Computed values

compound  symmetry  functional  result
Ba2GaGePt6  R-3m, No. 166  r²SCAN  Bader volume averaged over Ba sites 25.9 Å^3; Bader volume averaged over Pt sites 23.2 Å^3; Bader volume averaged over Ga sites 13.7 Å^3; Bader volume averaged over Ge sites 13.6 Å^3
AgF11PdZr2  C2/m, No. 12  r²SCAN  Bader volume averaged over Ag sites 19.8 Å^3; Bader volume averaged over Pd sites 15.2 Å^3; Bader volume averaged over Zr sites 9.6 Å^3; Bader volume averaged over F sites 15.4 Å^3
Ni2PtSc5  I4/mcm, No. 140  r²SCAN  Bader volume averaged over Sc sites 12.5 Å^3; Bader volume averaged over Ni sites 24.0 Å^3; Bader volume averaged over Pt sites 39.0 Å^3
GaLiO8W2  P2/c, No. 13  r²SCAN  Bader volume averaged over Li sites 3.2 Å^3; Bader volume averaged over Ga sites 7.0 Å^3; Bader volume averaged over W sites 8.9 Å^3; Bader volume averaged over O sites 12.6 Å^3
I5In2K3  C2/m, No. 12  r2SCAN+rVV10  Bader volume averaged over K sites 22.8 Å^3; Bader volume averaged over In sites 33.1 Å^3; Bader volume averaged over I sites 57.8 Å^3
C4SiV16  C2/m, No. 12  r²SCAN  Bader volume averaged over V sites 11.3 Å^3; Bader volume averaged over Si sites 16.6 Å^3; Bader volume averaged over C sites 10.8 Å^3
Al12BaIr6  R-3m, No. 166  r²SCAN  Bader volume averaged over Ba sites 26.8 Å^3; Bader volume averaged over Ir sites 35.2 Å^3; Bader volume averaged over Al sites 7.4 Å^3